First-principles data

r²SCAN run on InWO4F (C2/m, no. 12) finished: principal EFG component Vzz at the F site = 7.58 ×10²¹ V/m², F quadrupolar asymmetry parameter ηQ = 0.97
WC run on Sc2CdSi2 (P4/mbm) finished: mean atomic volume = 18 Å3/atom
HSE06 with spin–orbit coupling run on AuSiAs (C2, no. 5), electrons finished: Seebeck coefficient α for a doping density of 1e+18/cm³ at 600 K = -610 μV K⁻¹, Seebeck coefficient α for a doping density of 1e+19/cm³ at 600 K = -415 μV K⁻¹, Seebeck coefficient α for a doping density of 1e+20/cm³ at 600 K = -230 μV K⁻¹, Seebeck coefficient α for a doping density of 1e+21/cm³ at 600 K = -84 μV K⁻¹
r2SCAN+rVV10 and r2SCAN run on CsPrS2 (R-3m, no. 166) finished: effective longitudinal optical phonon frequency = 33 meV
r²SCAN run on Y3Pt7Ga4 (C2/m) finished: density of states at the Fermi energy including spin-orbit interaction = 0.39 per eV per atom
r2SCAN+U run on Li2CrVO4 (P2/m) finished: average Bader volume per Li atom = 2.9 Å³, average Bader volume per Cr atom = 7.5 Å³, average Bader volume per V atom = 7.6 Å³, average Bader volume per O atom = 12.4 Å³
r2SCAN+rVV10 and PBEsol+U run on Bi4MnS7 (C2/m, no. 12) finished: centre of the most intense infrared absorption band = 86 cm^-1, intensity of the strongest IR band = 4471 km/mol, sum of IR intensities = 11008 km/mol, highest longitudinal-optic (LO) polar mode frequency = 309 cm^-1
r2SCAN+rVV10 run on MnSc2HfSe6 (C2/m, no. 12) finished: computed Eg (direct) = 1.49 eV
r²SCAN run on Sc2Mg5In (Amm2, no. 38) finished: hyperbolic bandwidth = 0.00 eV, average imaginary part of the interband relative permittivity (800–2500 nm) = 38
r²SCAN run on TaNi15Sb4 (P4/mmm) finished: net spin moment μS from a spin-orbit calculation = 1.76 μB per formula unit
r2SCAN+U+rVV10 run on MnSn2Cl6 (P4_2/mnm, no. 136) finished: net spin moment = 0.0 μB per atom
r2SCAN+rVV10 run on (NH4)2Cu2P6O18·8H2O (P-1, no. 2) finished: elastic tensor component C24 = 2.8 GPa, elastic tensor component C25 = 2.2 GPa, elastic tensor component C26 = -3.5 GPa, elastic tensor component C34 = 10.0 GPa, elastic tensor component C35 = 8.8 GPa, elastic tensor component C36 = 5.1 GPa